DFT-PBEsol gives La2CoO4 (space group Cmmm) (remark: not the ground state) a cell volume V of 179.2 Å³ and a number of atoms in the cell of 14. r2SCAN+U+rVV10 gives Ni4Re2O11 (space group P321) a cell volume V of 217.6 Å³ and a number of formula units Z of 1. HSEsol predicts that RbAs (space group #19) has a cell volume V (16 atoms) of 539.7 Å³ and a volume per atom of 33.73 Å³. DFT-PBEsol predicts that Cs$_2$YbCl$_4$ (space group #139) has a cell volume V of 471.6 Å³, a number of formula units Z of 2 and a volume per atom of 33.69 Å³.